Crystal, Symmetry, System, measured, Functional, Remark, Result
Mg-Pd-Pt compound MgPdPt₂, P4/mmm, -, -, r2SCAN, -, states at the Fermi level per eV per atom of its element (Pd 4d) 1.07; states at the Fermi level per eV per atom of its element (Pt 5d) 1.04
Ba₄TiRu₃O₁₂ (barium titanium ruthenium oxide), R3̄m, -, -, r2SCAN, -, mean Bader basin volume (Ba) 21.6 Å³; mean Bader basin volume (Ti) 7.0 Å³; mean Bader basin volume (Ru) 10.4 Å³; mean Bader basin volume (O) 12.1 Å³
KNaNpO₃ (potassium sodium neptunium oxide), P2₁/m, -, -, r2SCAN, -, energy of formation -2.59 eV/atom
LiCeSnCl6, P-31c, -, -, r2SCAN+U, -, magnetisation 0.047 T
Ta-Nb compound Ta₂Nb₇, C2/m, -, -, HSE06, -, lowest optical phonon at the zone centre (negative if imaginary) 69.85 cm⁻¹
Ti-Mo-Ir compound Ti₃MoIr₂, Cmmm, -, -, r2SCAN, -, bulk modulus 228 GPa
ordered In₁.₅Ga₀.₅O₃, R3̄, "point defect Sn_In, at the chemical potential limit most favorable to the defect", -, r2SCAN with HSE06 band edges, -, formation energy with Fermi level at valence band top (charge +1) -2.96 eV; formation energy with Fermi level at valence band top (charge 0) 0.02 eV
SbSe₂, C2/m, "neutral point defect Va_Se, 4i site at (0.39, 0, 0.93), Se-rich conditions", -, r2SCAN+rVV10, -, defect formation energy 0.72 eV
RbLaCu2F8, I422, -, -, r2SCAN+U, -, energy above hull 47 meV/atom; density 4.49 g/cm³
C5H4Br13Cu5N, P-1, -, -, HSE06, -, sizes of the largest moments within atomic spheres (Cu) 0.57 μB; sizes of the largest moments within atomic spheres (Br) 0.16 μB
TlIn₃F₁₀ (thallium indium fluoride), Pmma, holes, -, HSE06 + SOC, -, Seebeck coefficient at 300 K (doping 1e+18 per cm³) 709 μV/K; Seebeck coefficient at 300 K (doping 1e+19 per cm³) 511 μV/K; Seebeck coefficient at 300 K (doping 1e+20 per cm³) 313 μV/K; Seebeck coefficient at 300 K (doping 1e+21 per cm³) 121 μV/K
Rh₂ZnB₂ (rhodium zinc boride), I4/mmm, -, -, r2SCAN, -, bulk modulus 214 GPa
P63/mcm Hf5Al3N(10-10) on Pna21 CdP2(100), -, -, -, r2SCAN+rVV10, this method failed a lab check: work of separation, work of separation 1.53 J/m²
Fr₂TlCoF₆ (francium thallium cobalt fluoride), Immm, -, -, r2SCAN+U shifted to the HSE06 gap, -, onset of direct absorption at 10 per μm 4.00 eV; direct absorption at 589 nm 0.00 per μm; efficiency of an ideal solar cell 0.5 μm thick by direct absorption 5.9 %
La₂AgSb (lanthanum silver antimonide), P4/mmm, -, -, r2SCAN+rVV10, -, "sizes of spin moments (with spin-orbit coupling, La) 0.21 μB; net spin moment (with spin-orbit coupling) 0.83 μB per formula unit"
Ag2Sb2MnS6, C2/m, -, -, r2SCAN, -, longitudinal speed of sound in a polycrystal 4.143 km/s; transverse speed of sound in a polycrystal 2.138 km/s; elastic Debye temperature 257.9 K
Sc6Pt5Ga, P2/m, -, -, r2SCAN, -, width of hyperbolic range 0.00 eV; mean interband ε2 from 800 to 2500 nm 30
C15 GdRh₂, -, -, a = 7.525 Å (MgCu2 type), vdW-DF-cx, -, lattice constant a 7.475 Å
AgAuIn4, Pmma, -, -, HSE06, doubtful: it includes the strain energy of another functional's geometry, energy relative to the P-6m2 order -2.651 meV/atom
Ni₂PtSb (nickel platinum antimonide), I4/mmm, -, -, r2SCAN, -, volume 14.2 Å³/atom
Rb2MnTeO6, P-31c, -, -, r2SCAN+U shifted to the HSE06 gap, -, onset of direct absorption at 1 per μm 3.89 eV; calculated onset above band gap 0.02 eV; onset of direct absorption at 10 per μm 4.12 eV; direct absorption at 589 nm 0.00 per μm; efficiency of an ideal solar cell 0.5 μm thick by direct absorption 0.1 %
Ge, Fd3̄m, "Na hopping between interstitial positions, diamond-cubic, +1 charge state", -, HSE06, -, migration barrier (in all three dimensions) 0.97 eV
Fe2Cr2As2O9, Pbam, temperature: 300, -, Boltzmann equation in r2SCAN+U, -, "mean width of the phonons, as a share of their frequency, in r2SCAN+U at 300 K 1.4 %; share of the lattice thermal conductivity that is tunnelling between modes at 300 K by the Boltzmann equation in r2SCAN+U 4.00 %"
Mg₂HgS₃ (magnesium mercury sulfide), Fdd2, -, -, HSE06, -, electronic permittivity 4.68; refractive index 2.16; birefringence 0.009; reflectance below the gap 0.135; electronic polarisability 18.7 Å³ per formula unit
La₂O₉Si₃, P6₃/m, T = 600 K, -, r2SCAN, -, frequency below which heat is carried in 100 nm grains (50%) 72 cm-1; frequency below which heat is carried in 100 nm grains (90%) 459 cm-1
AuRhS2, C2/c, at 600 K, -, r2SCAN, -, frequency below which heat is carried in 100 nm grains (50%) 108 cm-1; frequency below which heat is carried in 100 nm grains (90%) 191 cm-1
Na₂MoF₈ (sodium molybdenum fluoride), P1, -, -, r2SCAN, -, field gradient Vzz (Mo) 1.90 ×10²¹ V/m²; field gradient's asymmetry (Mo) 0.38; quadrupole coupling size (Mo) 1.01 MHz; highest NQR line (Mo) 0.295 MHz
Y-Nb-Pt-Sn compound YNbPt₂Sn₂, Pmn2₁, electrons, -, r2SCAN + SOC, "The undoped crystal's own electrons and holes change the coefficient by 10 μV/K or more up to 10¹⁸ per cm³ at 600 K and up to 10¹⁹ at 900 K, and the second set's often at heavier doping and lower temperature too. Those values hang on the gap, and on giving electrons and holes the same relaxation time. HSE06 gives these bands a gap of 0.93 eV", Seebeck coefficient at 600 K (doping 1e+18 per cm³) -539 μV/K; Seebeck coefficient at 600 K (doping 1e+19 per cm³) -439 μV/K; Seebeck coefficient at 600 K (doping 1e+20 per cm³) -248 μV/K; Seebeck coefficient at 600 K (doping 1e+21 per cm³) -94 μV/K
FeSSe, P2₁/c, T = 600 K, -, r2SCAN, -, frequency below which heat is carried in 100 nm grains (50%) 123 cm-1; frequency below which heat is carried in 100 nm grains (90%) 236 cm-1
P3₂21 SiO₂(101̄0)/R3̄m MgB₉N(0001) interface, -, -, -, r2SCAN+rVV10, -, shortest distance across 1.43 Å
Im3̄m Ta(111)/P6₃/mcm Y₅Si₃(0001) interface, -, -, -, r2SCAN+rVV10, -, work of separation 3.53 J/m²; shortest distance across 2.60 Å; contact potential 0.25 eV
LiSrAl₃N₄ (lithium strontium aluminum nitride), P1̄, electrons, -, r2SCAN + SOC, -, Seebeck coefficient at 300 K (doping 1e+18 per cm³) -441 μV/K; Seebeck coefficient at 300 K (doping 1e+19 per cm³) -256 μV/K; Seebeck coefficient at 300 K (doping 1e+20 per cm³) -140 μV/K; Seebeck coefficient at 300 K (doping 1e+21 per cm³) -52 μV/K